First-principles data

With HSE06, we obtain for K1 Mn1 O4 V1 [R-3] a HSE06 maximum zone-center phonon frequency without the non-analytical term correction of 961 cm⁻¹, a maximum IR mode intensity calculated with HSE06 of 2765 km/mol per formula unit, a total IR intensity per unit volume (HSE06) of 43.59 km/mol per Å³, a fraction of the total IR intensity in the strongest line (HSE06) of 57 % and a position of the strongest IR peak (HSE06) of 729 cm⁻¹.